At the PBEsol+D3(BJ) level, MgCaF4 [I41md, #109] shows a unit-cell volume (Z = 4) of 311.3 Å³.

At the PET-OMat-S (machine-learned potential) level, Ni2AsBi [P-6m2, #187] shows a volume of the unit cell (Z = 1) of 68.30 Å³.

At the SevenNet-0+D3(BJ) (machine-learned potential) level, stannite-type copper zinc germanium selenide shows a conventional cell volume (16 atoms) of 345.9 Å³.

At the DFT (PBEsol) level, ZnHg2SSe2 [Cmc21] shows a unit-cell volume (24 atoms) of 608.1 Å³.

According to mBEEF, CrB-type YGe has a unit cell volume of 180.5 Å³, a number of atoms in the cell of 8 and a volume per atom of 22.57 Å³.

According to r2SCAN meta-GGA, CoTa2 [I4/mcm, #140] has a unit cell volume of 183.5 Å³ and a number of formula units Z of 4.

According to DFT (PBEsol), alpha-mercurous molybdate has a unit cell volume of 451.8 Å³ and a number of formula units Z of 4.

According to PBE+D4, zinc-blende indium phosphide has a conventional cell volume of 206.1 Å³ and a number of formula units Z of 4.